Formula  Space group  Theory  Remark  Result
Na₂FeRhO₆  R3  PBEsol  the magnetic order is undecided  total magnetic moment 1.0 μB/formula unit
TiGeNbTe₄  P2₁/c  r2SCAN+rVV10  -  net magnetisation 0.00 μB per formula unit
TaVFe₄  F4̄3m  r²SCAN  -  magnetic moment 5.6 μB per formula unit
Ta₄GeB  P4/mcc  r²SCAN  -  magnetic moment per formula unit 0.00 μB